Simulation summary

Q: What does HSE06 + SOC give for holes in tetragonal BaSrAg2S2F2 (space group P4mm)?
A: The thermoelectric power at 600 K and a carrier density of 1e+18 cm⁻³ is 697 μV/K, the thermoelectric power at 600 K and a carrier density of 1e+19 cm⁻³ is 499 μV/K, the thermoelectric power at 600 K and a carrier density of 1e+20 cm⁻³ is 301 μV/K and the thermoelectric power at 600 K and a carrier density of 1e+21 cm⁻³ is 108 μV/K.

Task: estimate the r2SCAN + SOC result for free carriers (electrons) in α-mercury(I) molybdate (space group C2/c).
Answer: thermoelectric power at 600 K and a carrier density of 1e+18 cm⁻³ -673 μV/K, thermoelectric power at 600 K and a carrier density of 1e+19 cm⁻³ -475 μV/K, thermoelectric power at 600 K and a carrier density of 1e+20 cm⁻³ -280 μV/K and thermoelectric power at 600 K and a carrier density of 1e+21 cm⁻³ -113 μV/K

Q: What does r2SCAN + SOC give for holes in rhombohedral LiHoS2 (space group R-3m)?
A: The thermoelectric power at 600 K and a carrier density of 1e+18 cm⁻³ is 655 μV/K, the thermoelectric power at 600 K and a carrier density of 1e+19 cm⁻³ is 457 μV/K, the thermoelectric power at 600 K and a carrier density of 1e+20 cm⁻³ is 262 μV/K and the thermoelectric power at 600 K and a carrier density of 1e+21 cm⁻³ is 108 μV/K.

Task: estimate the HSE06 + SOC result for free carriers (electrons) in monoclinic Ag2Mo3Te3O16 (space group C2).
Answer: thermoelectric power at 600 K and a carrier density of 1e+18 cm⁻³ -678 μV/K, thermoelectric power at 600 K and a carrier density of 1e+19 cm⁻³ -480 μV/K, thermoelectric power at 600 K and a carrier density of 1e+20 cm⁻³ -283 μV/K and thermoelectric power at 600 K and a carrier density of 1e+21 cm⁻³ -96 μV/K

Task: estimate the r2SCAN + SOC result for free carriers (electrons) in monoclinic GaAl7N8 (space group Cm).
Answer: thermoelectric power at 600 K and a carrier density of 1e+18 cm⁻³ -430 μV/K, thermoelectric power at 600 K and a carrier density of 1e+19 cm⁻³ -238 μV/K and thermoelectric power at 600 K and a carrier density of 1e+20 cm⁻³ -84 μV/K

Q: What does HSE06 + SOC give for holes in LiNbO3-type PbZnO3 (space group R3c)?
A: The thermoelectric power at 600 K and a carrier density of 1e+18 cm⁻³ is 818 μV/K, the thermoelectric power at 600 K and a carrier density of 1e+19 cm⁻³ is 620 μV/K, the thermoelectric power at 600 K and a carrier density of 1e+20 cm⁻³ is 422 μV/K and the thermoelectric power at 600 K and a carrier density of 1e+21 cm⁻³ is 228 μV/K.

Q: What does r2SCAN + SOC give for electrons in BaP3 (space group C2/m) (remark: The undoped crystal's own electrons and holes change the coefficient by 10 μV/K or more up to 10¹⁹ per cm³ at 900 K, and the second set's often at heavier doping and lower temperature too. Those values hang on the gap, and on giving electrons and holes the same relaxation time. r2SCAN usually makes a gap too narrow. HSE06 gives these bands a gap of 1.16 eV)?
A: The thermoelectric power at 600 K and a carrier density of 1e+18 cm⁻³ is -531 μV/K, the thermoelectric power at 600 K and a carrier density of 1e+19 cm⁻³ is -337 μV/K, the thermoelectric power at 600 K and a carrier density of 1e+20 cm⁻³ is -150 μV/K and the thermoelectric power at 600 K and a carrier density of 1e+21 cm⁻³ is -40 μV/K.

Q: What does r2SCAN + SOC give for holes in Cs2Li2GeO4 (space group P-1) (remark: The holes are so heavy that they may hop rather than move in bands, which the calculation assumes)?
A: The thermoelectric power at 600 K and a carrier density of 1e+18 cm⁻³ is 779 μV/K, the thermoelectric power at 600 K and a carrier density of 1e+19 cm⁻³ is 580 μV/K, the thermoelectric power at 600 K and a carrier density of 1e+20 cm⁻³ is 382 μV/K and the thermoelectric power at 600 K and a carrier density of 1e+21 cm⁻³ is 187 μV/K.

Task: estimate the HSE06 + SOC result for holes in ZnWN2 (space group P63mc).
Answer: thermoelectric power at 600 K and a carrier density of 1e+18 cm⁻³ 45 μV/K, thermoelectric power at 600 K and a carrier density of 1e+19 cm⁻³ 265 μV/K and thermoelectric power at 600 K and a carrier density of 1e+20 cm⁻³ 119 μV/K

Q: What does HSE06 + SOC give for free carriers (electrons) in trirutile zinc antimonate?
A: The thermoelectric power at 600 K and a carrier density of 1e+18 cm⁻³ is -411 μV/K, the thermoelectric power at 600 K and a carrier density of 1e+19 cm⁻³ is -220 μV/K and the thermoelectric power at 600 K and a carrier density of 1e+20 cm⁻³ is -74 μV/K.

Task: estimate the r2SCAN + SOC result for holes in double perovskite NaCa2IO6 (remark: The holes are so heavy that they may hop rather than move in bands, which the calculation assumes).
Answer: thermoelectric power at 600 K and a carrier density of 1e+18 cm⁻³ 851 μV/K, thermoelectric power at 600 K and a carrier density of 1e+19 cm⁻³ 653 μV/K, thermoelectric power at 600 K and a carrier density of 1e+20 cm⁻³ 454 μV/K and thermoelectric power at 600 K and a carrier density of 1e+21 cm⁻³ 252 μV/K

Q: What does r2SCAN+U + SOC give for free carriers (electrons) in rhombohedral MgNiF6 (space group R-3) (remark: The electrons are so heavy that they may hop rather than move in bands, which the calculation assumes)?
A: The thermoelectric power at 600 K and a carrier density of 1e+18 cm⁻³ is -877 μV/K, the thermoelectric power at 600 K and a carrier density of 1e+19 cm⁻³ is -679 μV/K, the thermoelectric power at 600 K and a carrier density of 1e+20 cm⁻³ is -480 μV/K and the thermoelectric power at 600 K and a carrier density of 1e+21 cm⁻³ is -281 μV/K.

Q: What does r2SCAN + SOC give for holes in rhombohedral TlErS2 (space group R-3m)?
A: The thermoelectric power at 600 K and a carrier density of 1e+18 cm⁻³ is 470 μV/K, the thermoelectric power at 600 K and a carrier density of 1e+19 cm⁻³ is 276 μV/K and the thermoelectric power at 600 K and a carrier density of 1e+20 cm⁻³ is 111 μV/K.

Task: estimate the HSE06 + SOC result for holes in monoclinic LiGaCl4 (lithium tetrachlorogallate) (space group P2_1/c) (remark: The holes are so heavy that they may hop rather than move in bands, which the calculation assumes).
Answer: thermoelectric power at 600 K and a carrier density of 1e+18 cm⁻³ 797 μV/K, thermoelectric power at 600 K and a carrier density of 1e+19 cm⁻³ 598 μV/K, thermoelectric power at 600 K and a carrier density of 1e+20 cm⁻³ 401 μV/K and thermoelectric power at 600 K and a carrier density of 1e+21 cm⁻³ 208 μV/K

Task: estimate the r2SCAN + SOC result for free carriers (electrons) in monoclinic RhSi (rhodium monosilicide) (space group P2_1/c) (remark: The undoped crystal's own electrons and holes change the coefficient by 10 μV/K or more up to 10²¹ per cm³ at 300 K, up to 10²¹ at 600 K and up to 10²¹ at 900 K, and the second set's often at heavier doping and lower temperature too. Those values hang on the overlap, and on giving electrons and holes the same relaxation time. HSE06 gives these bands no gap).
Answer: thermoelectric power at 600 K and a carrier density of 1e+18 cm⁻³ -14 μV/K, thermoelectric power at 600 K and a carrier density of 1e+19 cm⁻³ -15 μV/K, thermoelectric power at 600 K and a carrier density of 1e+20 cm⁻³ -20 μV/K and thermoelectric power at 600 K and a carrier density of 1e+21 cm⁻³ -53 μV/K

Task: estimate the r2SCAN + SOC result for electrons in rock-salt BaS (space group Fm-3m).
Answer: thermoelectric power at 600 K and a carrier density of 1e+18 cm⁻³ -593 μV/K, thermoelectric power at 600 K and a carrier density of 1e+19 cm⁻³ -396 μV/K, thermoelectric power at 600 K and a carrier density of 1e+20 cm⁻³ -206 μV/K and thermoelectric power at 600 K and a carrier density of 1e+21 cm⁻³ -65 μV/K

Task: estimate the r2SCAN + SOC result for holes in tetragonal K2PbP4O12 (space group I-4).
Answer: thermoelectric power at 600 K and a carrier density of 1e+18 cm⁻³ 666 μV/K, thermoelectric power at 600 K and a carrier density of 1e+19 cm⁻³ 468 μV/K, thermoelectric power at 600 K and a carrier density of 1e+20 cm⁻³ 275 μV/K and thermoelectric power at 600 K and a carrier density of 1e+21 cm⁻³ 110 μV/K

Task: estimate the HSE06 + SOC result for free carriers (electrons) in orthorhombic Rb2AgNbS4 (space group Fddd).
Answer: thermoelectric power at 600 K and a carrier density of 1e+18 cm⁻³ -760 μV/K, thermoelectric power at 600 K and a carrier density of 1e+19 cm⁻³ -561 μV/K, thermoelectric power at 600 K and a carrier density of 1e+20 cm⁻³ -363 μV/K and thermoelectric power at 600 K and a carrier density of 1e+21 cm⁻³ -162 μV/K

Q: What does HSE06 + SOC give for free carriers (electrons) in brucite (magnesium dihydroxide)?
A: The thermoelectric power at 600 K and a carrier density of 1e+18 cm⁻³ is -481 μV/K, the thermoelectric power at 600 K and a carrier density of 1e+19 cm⁻³ is -286 μV/K and the thermoelectric power at 600 K and a carrier density of 1e+20 cm⁻³ is -115 μV/K.

Task: estimate the HSE06 + SOC result for holes in In5As3Se3 (space group Pmm2).
Answer: thermoelectric power at 600 K and a carrier density of 1e+18 cm⁻³ 617 μV/K, thermoelectric power at 600 K and a carrier density of 1e+19 cm⁻³ 420 μV/K, thermoelectric power at 600 K and a carrier density of 1e+20 cm⁻³ 228 μV/K and thermoelectric power at 600 K and a carrier density of 1e+21 cm⁻³ 74 μV/K

Q: What does HSE06 + SOC give for electrons in Cd2SnGeAs4 (space group I-4)?
A: The thermoelectric power at 600 K and a carrier density of 1e+18 cm⁻³ is -184 μV/K and the thermoelectric power at 600 K and a carrier density of 1e+19 cm⁻³ is -70 μV/K.

Q: What does HSE06 + SOC give for holes in rhombohedral MgGa2SnO6 (space group R3)?
A: The thermoelectric power at 600 K and a carrier density of 1e+18 cm⁻³ is 825 μV/K, the thermoelectric power at 600 K and a carrier density of 1e+19 cm⁻³ is 627 μV/K, the thermoelectric power at 600 K and a carrier density of 1e+20 cm⁻³ is 429 μV/K and the thermoelectric power at 600 K and a carrier density of 1e+21 cm⁻³ is 236 μV/K.

Task: estimate the HSE06 + SOC result for free carriers (electrons) in malayaite (CaSnSiO5).
Answer: thermoelectric power at 600 K and a carrier density of 1e+18 cm⁻³ -475 μV/K, thermoelectric power at 600 K and a carrier density of 1e+19 cm⁻³ -280 μV/K and thermoelectric power at 600 K and a carrier density of 1e+20 cm⁻³ -111 μV/K

Task: estimate the HSE06 + SOC result for holes in orthorhombic TaO2F (tantalum dioxide fluoride) (space group Imma).
Answer: thermoelectric power at 600 K and a carrier density of 1e+18 cm⁻³ 761 μV/K, thermoelectric power at 600 K and a carrier density of 1e+19 cm⁻³ 562 μV/K, thermoelectric power at 600 K and a carrier density of 1e+20 cm⁻³ 364 μV/K and thermoelectric power at 600 K and a carrier density of 1e+21 cm⁻³ 170 μV/K